HSE06 gives Ag2SbS3 (Imm2) (remark: doubtful: it relaxed to a cell whose proportions differ from the given one's by over 8%) a lowest zone-center optical phonon frequency (negative if imaginary) of 38.66 cm-1.

r2SCAN+rVV10 gives Al1 Ga1 Mg1 Se2 Te2 (P1) (at a temperature of 300 K) a heat-carrier mean free path (median) of 91 nm, a thermal-conductivity-weighted median phonon group velocity of 2.0 km s⁻¹ and a τ_median of heat-conducting phonons of 43 ps.

HSE06+BSE predicts that Lu1 O3 Sb1 (R3m) (remark: doubtful) has a binding energy E_b of the lowest-energy direct exciton of 0.513 eV, an E_X (lowest bright state) of 4.406 eV and a n_BSE(589 nm) of 2.143.

r2SCAN gives LiNbO3-type PbZnO3 (at a temperature of 600 K) a heat-carrier mean free path (median) of 19 nm, a thermal-conductivity-weighted median phonon group velocity of 2.4 km s⁻¹ and a τ_median of heat-conducting phonons of 7.2 ps.

r2SCAN predicts that Al4 Ca1 Gd1 Ni2 (Amm2) has a V_zz at the Ca nucleus of -2.83 ×10²¹ V/m², a quadrupole asymmetry parameter for calcium of 0.66, a magnitude of e²qQ/h at the Ca site of 2.79 MHz, a max. NQR freq. (Ca) of 0.570 MHz, a V_zz at the Gd nucleus of 15.8 ×10²¹ V/m² and a quadrupole asymmetry parameter for gadolinium of 0.93.

DD-RSH-CAM predicts that B3 N1 P2 (Imm2) (uniaxial strain ∥ [001]: +3.6%, transverse dimensions constant) has a theoretical E_g^dir of 2.070 eV.

r2SCAN+D3(BJ) gives Ba2MgS2Cl2 (I4/mmm) a cell volume per atom of 27.3 A^3/atom.

r2SCAN + SOC gives free holes in ordered ZnSn0.5Ge0.5P2 (I-4) a 900 K Seebeck coefficient when doped to 1e+18 carriers per cubic centimeter of 682 μV K⁻¹, a 900 K Seebeck coefficient when doped to 1e+19 carriers per cubic centimeter of 485 μV K⁻¹, a 900 K Seebeck coefficient when doped to 1e+20 carriers per cubic centimeter of 290 μV K⁻¹ and a 900 K Seebeck coefficient when doped to 1e+21 carriers per cubic centimeter of 118 μV K⁻¹.

HSE06 + SOC predicts that free holes in B1 F6 In3 (Cmcm) has a 900 K Seebeck coefficient when doped to 1e+18 carriers per cubic centimeter of 682 μV K⁻¹, a 900 K Seebeck coefficient when doped to 1e+19 carriers per cubic centimeter of 484 μV K⁻¹, a 900 K Seebeck coefficient when doped to 1e+20 carriers per cubic centimeter of 287 μV K⁻¹ and a 900 K Seebeck coefficient when doped to 1e+21 carriers per cubic centimeter of 107 μV K⁻¹.

r2SCAN shifted to the HSE06 gap gives Bi1 In2 Ir1 O8 (Cmmm) a theoretical absorption onset relative to the band gap of 0.39 eV, a direct absorption onset at α = 10 μm⁻¹ of 2.34 eV, an α at 589 nm (direct transitions only) of 0.097 per μm and a limiting efficiency of a 0.5-micrometre-thick solar cell based on the direct absorption spectrum of 14.1 %.

PBEsol predicts that ordered Zr0.25Ti0.75Au (P4mm) has a lowest zone-center optical phonon frequency (negative if imaginary) of 48.62 cm-1, a phonon-limited in-plane resistivity ρ_ab at room temperature of 17.34 μΩ·cm, an e-ph resistivity at room temperature (I ∥ c) of 32.35 μΩ·cm and an electron mean free path (EMFP) at room temperature of 7.904 nm.

r2SCAN with HSE06 band edges gives V_O in Ba1 Bi2 O6 (P-31m) a zero-phonon line for hole capture in charge state +1 of 1.75 eV, a lattice relaxation energy for hole capture by the +1 charge state of 0.82 eV, an average vibrational quantum for hole capture by a center of charge +1 of 42 meV, a lower limit on the Huang–Rhys factor for hole capture by a center of charge +1 of 19.5, a classical activation energy for non-radiative capture of a hole by the defect with charge +1 of 0.26 eV and a luminescence peak if a centre of charge +1 captures a hole radiatively of 0.93 eV.

r2SCAN+U predicts that Cr2 Cu3 Ir1 O6 (C2/m) has a shear elastic modulus of 51 GPa and an elastic modulus of 140 GPa.

r2SCAN gives the 193Ir Mössbauer spectrum of Ca3IrZn3 (C2/m) an Ir Mössbauer isomer shift with respect to iridium metal of 1.34 mm/s.

HSE06 gives Li on Mg's site in MgScGaO4 (Imma) (remark: further charges may be stable) an E(1−/0) - E_VBM of 0.87 eV and an E_CBM - E(1−/0) of 3.90 eV.

r2SCAN gives O1 Sr1 Te1 Zn1 (Pnma) a nearest-neighbour bond length d(Zn–O) of 1.95 Å, a nearest-neighbour bond length d(Sr–O) of 2.45 Å and a nearest-neighbour bond length d(Zn–Te) of 2.71 Å.